{"formula": "C5H9Br3O2", "sg": "P21/m", "xc": "r2SCAN+rVV10", "electron effective mass at 9° from the c axis [m_0]": 1.1, "effective mass of electrons at an angle of 9° to the normal of the (100) plane [m_0]": 2.4, "electron effective mass along the b axis [m_0]": 18}
{"formula": "SnLa6Te7 (-212)", "sg": "P-1", "xc": "r2SCAN meta-GGA", "r2SCAN energy change on adsorption of H2 without dissociation [eV]": -0.15}
{"formula": "ferric titanate", "sg": "C2/m", "xc": "LDA+U", "spin-spiral wave vector magnitude q from the generalized Bloch theorem [° per nm]": 437}
{"formula": "Sr3Pd2Sn3", "sg": "C2/m", "xc": "r2SCAN meta-GGA", "reflectivity at 450 nm [%]": 44, "reflectivity at 550 nm [%]": 54, "reflectivity at 633 nm [%]": 55, "reflectivity at 650 nm [%]": 56}
{"formula": "Pb6CoLa", "sg": "P4/mmm", "xc": "BEEF-vdW", "N(E) within ~0.2 eV of EF [states/eV per atom]": 0.854}
{"formula": "zinc cobaltite", "sg": "Fd-3m", "xc": "r2SCAN meta-GGA", "crystallographic density Dx [g/cc]": 6.27, "decomposition energy (negative if stable) [meV atom⁻¹]": -58, "cohesive energy per atom [eV atom⁻¹]": 4.68}
{"formula": "CrB-type HfAl", "sg": "Cmcm", "case": "(001) surface", "xc": "r2SCAN meta-GGA", "r2SCAN energy change on adsorption of CH4 without dissociation [eV]": -0.14}
{"formula": "nickel gallium sulfide", "sg": "C2", "xc": "r2SCAN meta-GGA", "modulus of elasticity in shear [GPa]": 27.9, "Young's modulus [GPa]": 70.9, "Poisson ratio": 0.27, "crystallographic density Dx [g/cc]": 3.78, "K [GPa]": 51.3, "universal elastic anisotropy index": 1.2}